1. calcium zinc mercury fluoride (CaZnHgF6) in Imm2: r2SCAN+D4 mean high-frequency relative permittivity 2.711, static refractive index n(0) averaged over directions 1.646
2. barium zinc gallium phosphide (BaZn2GaP) in I4mm: DFT (r2SCAN) number of electrons in occupied 4p states per Ga atom 3.2, mean energy of the filled gallium 4p states measured from the Fermi level -2.96 eV, number of electrons in occupied 3p states per P atom 4.5, mean energy of the filled phosphorus 3p states measured from the Fermi level -3.36 eV
3. orthorhombic bismuth tantalate, O_i: r2SCAN with HSE06 band edges (+2/+1) charge transition level above the VBM 0.92 eV, (+2/+1) charge transition level below the CBM 3.53 eV, (+1/0) charge transition level above the VBM 1.20 eV, (+1/0) charge transition level below the CBM 3.25 eV, (0/-2) charge transition level above the VBM 2.17 eV, (0/-2) charge transition level below the CBM 2.28 eV
4. titanium cobalt boride (TiCo3B2) in P6/mmm: DFT (r2SCAN) real relative permittivity (n² − k²) at 633 nm -2.9, optical dielectric constant (imaginary part, 633 nm) 23
5. AgIn3P2Se2 in P-4m2, 300 K: r2SCAN+rVV10 third-order anharmonic force in classically sampled thermal configurations as a percent of the harmonic force 20, % of heat-carrying phonon scattering from 4ph processes 35, tunnelling contribution as a percentage of thermal conductivity 6
6. fluorite-type cobalt disilicide: DFT (r2SCAN) K0 200 GPa; vs experimental value: CoSi2 (Fm-3m): bulk modulus 158 GPa (298 K, 660 Å film on Si(100), from fitted C11 and C12, Brillouin scattering)
7. Na3AlP2 in Ibam: hybrid DFT (HSE06) calculated Eg 2.19 eV
8. yttrium bismuth iridium oxide (Y2BiIrO8) in Cmmm: DFT (r2SCAN) mean combined spin moment of each Ir atom and the polarization it induces 2 Bohr magnetons